DFT results

compound	symmetry	theory	result
Ir2Si2Th	I4/mmm, #139	r²SCAN	unit-cell volume 171.4 Å³; number of atoms in the cell 10; volume per atom 17.14 Å³
F6LuRh	R-3, #148	WC	unit-cell volume (hexagonal axes, 24 atoms) 355.9 Å³
GeSi3	P-4m2, #115	SevenNet-0 (machine-learned potential)	unit-cell volume 84.48 Å³; number of formula units Z 1
X2-Y2SiO5	C2/c	r2SCAN+D4	unit-cell volume (64 atoms) 849.9 Å³; volume per atom 13.28 Å³
NbPt6Zn	P4/mmm, #123	PET-OMat-S (machine-learned potential)	unit-cell volume 124.5 Å³; number of formula units Z 1; volume per atom 15.56 Å³
Co16Si7Ta6	Fm-3m, #225	r²SCAN	unit-cell volume 1376 Å³; number of formula units Z 4; volume per atom 11.86 Å³
ordered Sn0.5Si0.5C	P63mc, #186	PET-OMat-S (machine-learned potential)	unit-cell volume 107.0 Å³; number of atoms in the cell 8
Li13Sn5	P-3m1, #164	r²SCAN	unit-cell volume 323.8 Å³; number of atoms in the cell 18
B2F8LiNa	I-4m2, #119	r²SCAN	unit-cell volume 253.0 Å³; number of atoms in the cell 24; volume per atom 10.54 Å³
BaGe2IrRu	F222, #22	HISS	unit-cell volume 413.0 Å³; number of atoms in the cell 20; volume per atom 20.65 Å³
In3S2Te2	C2/m, #12	PBEsol	unit-cell volume 361.8 Å³; number of formula units Z 2
MnO6SnTi2	R3, #146	SevenNet-0 (machine-learned potential)	unit-cell volume (hexagonal axes, Z = 3) 365.8 Å³; volume per atom 12.19 Å³
Au4Ca2CuGe3	P-4m2, #115	r²SCAN	unit-cell volume 200.4 Å³; number of atoms in the cell 10
half-Heusler titanium cobalt antimonide	-	PBE+U	unit-cell volume (12 atoms) 203.6 Å³; volume per atom 16.97 Å³
CaNiOS	Cmc21, #36	r²SCAN	unit-cell volume 250.5 Å³; number of formula units Z 4; volume per atom 15.66 Å³
AlGaO5Pt	Pnnm, #58	r²SCAN	unit-cell volume (32 atoms) 394.6 Å³; volume per atom 12.33 Å³